At the DFT-r2SCAN level, stannite-type Cu2CoSnSe4 shows a unit cell volume (Z = 2) of 362.2 Å³ and a volume per atom of 22.64 Å³.

According to PET-OMat-S (machine-learned potential), antiperovskite Co3PdN has a unit cell volume of 54.77 Å³ and a number of formula units Z of 1.

At the HSEsol level, FrRbCuAgTe2 (space group C2/m, #12) shows a unit-cell volume of 808.4 Å³ and a number of atoms in the cell of 24.

At the vdW-DF2 level, Ta (space group Im-3m) shows a cell volume (2 atoms) of 38.16 Å³ and a volume per atom of 19.08 Å³.